We ran LDA on Co3LuB2 [P6/mmm] and found that its magnetic moment is 0.00 μB/formula unit.
We ran LDA on barium thorate [Pnma] and found that its magnetic moment is 0.00 μB/formula unit.
We ran r2SCAN+rVV10 on half-Heusler lanthanum platinum bismuthide and found that its magnetic moment is 0.00 μB/formula unit.
We ran r2SCAN on GaFe2B2 [Cmmm] and found that its magnetic moment is 3.03 μB/formula unit.
When Co2Rh3Mo [P-6m2] is calculated with PBEsol (remark: another spin order may be lower), the magnetic moment is 4.14 μB/formula unit.
When Mn5CsS8 [P1] is calculated with r2SCAN, the magnetic moment is 4.00 μB/formula unit.
When InPtLa [Pnma] is calculated with PBE, the magnetic moment is 0.00 μB/formula unit.
When Al2SeS2 [I41md] is calculated with r2SCAN+rVV10, the magnetic moment is 0.00 μB/formula unit.